DFT results

ErRb3F6 (space group #225)
functional: r2SCAN
volume of the unit cell: 860.0 Å³
number of atoms in the cell: 40

Zr3SiO8 (space group #121)
functional: PET-MAD-S 1.6 (machine-learned potential)
volume of the conventional unit cell: 258.0 Å³
number of formula units Z: 2

ZnSiN2 (space group P3m1)
functional: PBEsol
volume of the unit cell: 41.80 Å³
number of atoms in the cell: 4

Ti2CrF9 (space group #5)
functional: r2SCAN+U+rVV10
unit cell volume: 353.3 Å³
number of atoms in the cell: 24
volume per atom: 14.72 Å³

FeP3N6 (space group #5)
functional: r2SCAN+rVV10
volume of the conventional unit cell (40 atoms): 446.0 Å³

Ag2In (space group Cmcm)
functional: MACE-MPA-0 (machine-learned potential)
cell volume V: 235.5 Å³
number of atoms in the cell: 12

SrTlCl3 (space group #62)
functional: r2SCAN+rVV10
conventional cell volume: 623.2 Å³
number of atoms in the cell: 20
volume per atom: 31.16 Å³

ordered Ga0.8Al0.2P (space group #44)
functional: r2SCAN
cell volume V (20 atoms): 406.4 Å³
volume per atom: 20.32 Å³

CsLuSc2Zr2N6 (space group P63/mmc)
functional: r2SCAN
cell volume V: 331.0 Å³
number of atoms in the cell: 24
volume per atom: 13.79 Å³

Al2Ga2AgY (space group #164)
functional: r2SCAN
volume of the conventional unit cell (6 atoms): 111.1 Å³

Li3Sc3Ag3AlGa2 (space group Imm2)
functional: PBEsol
unit cell volume (24 atoms): 389.2 Å³

La4O4S3 (space group #38)
functional: HSE06
conventional cell volume (Z = 2): 438.9 Å³

lawrencite (FeCl2)
functional: PBE+U
unit-cell volume (hexagonal axes, Z = 3): 235.0 Å³

Sc4SrS6 (space group #63)
functional: r2SCAN
unit cell volume (Z = 4): 890.1 Å³

NbZrBaNaO6 (space group #216)
functional: optB88-vdW
volume of the unit cell: 557.7 Å³
number of formula units Z: 4
volume per atom: 13.94 Å³

SbNbTe4 (space group #187)
functional: PBE+D3(BJ)
conventional cell volume (Z = 1): 166.4 Å³